First-principles data

## B4AlSb3As2 [Imm2]
HSE06 hybrid DFT results
cell volume V: 358.0 Å³
number of formula units Z: 2
volume per atom: 17.90 Å³

## AlTlK2Te4 [I-42m]
GGA-PBEsol results
volume of the conventional unit cell: 521.0 Å³
number of formula units Z: 2

## Cu2Mn4YGe2 [I4/mmm]
r2SCAN+rVV10 results
volume of the unit cell (Z = 2): 283.9 Å³

## Ba4ICl7 [Pm]
DFT-LDA results
cell volume V: 338.5 Å³
number of formula units Z: 1
volume per atom: 28.21 Å³

## ZnMgC4N4S4 [I-4]
r2SCAN meta-GGA results
remark: doubtful: two programs disagree under PBEsol
unit cell volume: 598.3 Å³
number of formula units Z: 2

## germanium dioxide [I4/m]
r2SCAN meta-GGA results
unit cell volume (Z = 8): 272.4 Å³

## wurtzite mercury selenide
GGA-PBEsol results
volume of the conventional unit cell (Z = 2): 116.2 Å³

## carbon dioxide [Cc]
MACE-MPA-0 (machine-learned potential) results
cell volume (Z = 8): 199.8 Å³
volume per atom: 8.325 Å³

## Au2AgPd6Mg3 [C2/m]
r2SCAN meta-GGA results
cell volume V: 379.8 Å³
number of atoms in the cell: 24
volume per atom: 15.83 Å³

## WVP2 [P63/mmc]
r2SCAN meta-GGA results
unit cell volume (Z = 2): 110.9 Å³

## CuTiB [R-3m]
PET-OMat-S (machine-learned potential) results
cell volume (hexagonal axes): 211.3 Å³
number of formula units Z: 6

## Tl2MnSnSe4 [I-42m]
MACE-MPA-0 (machine-learned potential) results
cell volume (Z = 2): 470.8 Å³

## Cs2Y2USe6 [C2/m]
r2SCAN+rVV10 results
cell volume V (22 atoms): 761.2 Å³
volume per atom: 34.60 Å³

## MoW2TaS8 [Pmm2]
GFN1-xTB (tight binding) results
unit cell volume: 203.7 Å³
number of formula units Z: 1

## spiroffite (Mn2Te3O8)
r2SCAN+U results
volume of the conventional unit cell: 825.8 Å³
number of atoms in the cell: 52

## zinc indium sulfide [Ama2]
PET-OMat-S (machine-learned potential) results
unit cell volume: 701.0 Å³
number of atoms in the cell: 28

## alpha-vanadium pentoxide
HSE06+D3(BJ) results
cell volume V: 174.5 Å³
number of atoms in the cell: 14

## AgNi3N [Pm-3m]
DFT-LDA results
volume of the conventional unit cell (5 atoms): 52.05 Å³
volume per atom: 10.41 Å³

## Hg2Cs2Br2I3Cl [Pm]
r2SCAN meta-GGA results
unit cell volume: 454.0 Å³
number of formula units Z: 1
volume per atom: 45.40 Å³

## CdCs2GeTe4 [I-42m]
HSE06 hybrid DFT results
cell volume V (16 atoms): 639.4 Å³
volume per atom: 39.96 Å³

## MoW4Nb5 [P4/mmm]
N12 results
volume of the conventional unit cell: 165.8 Å³
number of formula units Z: 1

## magnesium indium selenide [R-3m]
PBE+D3(BJ) results
cell volume (hexagonal axes): 567.9 Å³
number of formula units Z: 3
volume per atom: 27.04 Å³

## SnAg [Pmmn]
r2SCAN meta-GGA results
remark: doubtful: it relaxed to a cell whose proportions differ from the given one's by over 8%
unit-cell volume: 88.09 Å³
number of formula units Z: 2
volume per atom: 22.02 Å³

## Mg2Zr2Ti [I4/mmm]
EAM (force field) results
volume of the unit cell: 212.2 Å³
number of formula units Z: 2

## Zr5Te6 [P-3m1]
r2SCAN+rVV10 results
unit cell volume (Z = 3): 852.1 Å³
volume per atom: 25.82 Å³

## ZnGeSiO5 [Pnma]
r2SCAN meta-GGA results
cell volume (32 atoms): 336.6 Å³

## Al6PAs2Sb3 [Pm]
PET-MAD-S 1.6 (machine-learned potential) results
cell volume V: 307.7 Å³
number of formula units Z: 1
volume per atom: 25.64 Å³

## Ru10MnNb5B4 [P4/m]
r2SCAN meta-GGA results
volume of the conventional unit cell: 260.6 Å³
number of formula units Z: 1
volume per atom: 13.03 Å³

## YCuBi2 [P4/nmm]
r2SCAN+D3(BJ) results
unit cell volume (8 atoms): 192.9 Å³

## Sr9Cu2Cd4O14 [C2/m]
HSE06 hybrid DFT results
unit-cell volume (Z = 2): 986.6 Å³
volume per atom: 17.01 Å³

## ReSn2TaS8 [P2/m]
r2SCAN+D3(BJ) results
cell volume V (12 atoms): 259.1 Å³

## C6H16CoN10O8 [P-1]
r2SCAN+rVV10 results
volume of the conventional unit cell (Z = 1): 339.1 Å³